Formula & Symmetry & Functional & Remark & Result \\
\hline
CoAu2In2 & P3m1 & DFT-PBEsol & another spin order may be lower & magnetic moment per formula unit 0.94 μB \\
Ca2H8Hf & P-3m1 & DFT-r2SCAN & - & net moment m per formula unit 0.00 Bohr magnetons \\
sodium tetrahydridogallate & P31c & r2SCAN+rVV10 & - & magnetic moment per formula unit 0.00 μB \\
CdNd2Te4 & Fd-3m & r2SCAN+rVV10 & 4f moments left out & total magnetic moment 0.00 μB per formula unit \\
Fe2TcSi & I4/mmm & DFT-PBE & - & net moment 2.82 μB/formula unit \\
CaLaO6TcV & Pc & r2SCAN+U & - & magnetic moment 1.0 μB per formula unit \\
Cr2Se6Tl3U & C2/m & r2SCAN+rVV10 & - & total magnetic moment per formula unit 9.0 μB \\
BiIPb2 & R-3m & r2SCAN+rVV10 & - & total spin moment 0.00 μB/formula unit \\
Ag2O6TeZr & R3 & DFT-r2SCAN & - & total magnetic moment 0.00 μB per formula unit \\
Ca2La3O13V3 & P6_3/m & DFT-r2SCAN & the magnetic order is undecided & magnetic moment 2.00 μB per formula unit \\
AlAm2H7 & C2/c & DFT-r2SCAN & - & net moment 14.0 μB/formula unit \\
Co3CuNb2 & Ama2 & DFT-PBEsol & another spin order may be lower & total magnetic moment 0.56 μB per formula unit \\
AlO6PaPb2 & R3 & DFT-r2SCAN & - & total magnetic moment per formula unit 0.00 μB \\
InO3Ta & Pm-3m & r2SCAN+rVV10 & - & total magnetic moment 0.00 μB per formula unit \\
Ba3PbS & R-3 & DFT-PBE & - & magnetic moment 0.00 μB/formula unit \\
Heusler Co2SiTi & - & DFT-PBEsol & - & total spin moment per formula unit 1.97 μB \\
CdMn & Pm-3m & DFT-PBE & - & total magnetic moment 0.00 μB/formula unit \\
FH2KZn & Pnma & DFT-r2SCAN & - & net moment m per formula unit 0.00 Bohr magnetons \\
monazite-type strontium selenate & - & DFT-r2SCAN & - & magnetic moment 0.00 μB/formula unit \\
Cs2Rh2Cu4As5 & I4/mmm & DFT-r2SCAN & - & magnetic moment 0.00 μB per formula unit \\
Fe4NbV & F-43m & rMS-RPBEl & doubtful & total magnetic moment per formula unit 4.56 μB \\
BeLiPt2 & P-6m2 & DFT-r2SCAN & - & total spin moment 0.00 μB/formula unit \\
Al2Ir3Ti & P-3m1 & DFT-r2SCAN & the magnetic order is undecided & total spin moment 1.0 μB per formula unit \\
CaNb2O4 & Pbcn & DFT-r2SCAN & - & net moment m per formula unit 0.00 Bohr magnetons \\
K2LuO4Y & P2/m & DFT (LDA) & - & total spin moment per formula unit 0.00 μB \\
MgRuO3 & R-3 & DFT-HSE06 & doubtful: the run may have ended in a false, metastable or unconverged electronic or spin state & total spin moment 0.00 μB per formula unit \\
LiSr3IrO6 & R-3c & SCAN & - & total magnetic moment 0.00 μB per formula unit \\
Cu2O5Zr2 & P-1 & DFT-r2SCAN & - & magnetic moment 0.25 μB per formula unit \\
NaPd5Ta & P4/mmm & DFT-r2SCAN & - & net moment 0.00 μB/formula unit \\
DyPt2Ga3 & P6/mmm & DFT-r2SCAN & 4f moments left out & magnetic moment per formula unit 0.00 μB \\
DyFe4Si2 & Pnnm & DFT-r2SCAN & 4f moments left out & total magnetic moment 9.15 μB/formula unit \\
Be4O7Se & F-43m & DFT-r2SCAN & - & magnetic moment per formula unit 0.00 μB \\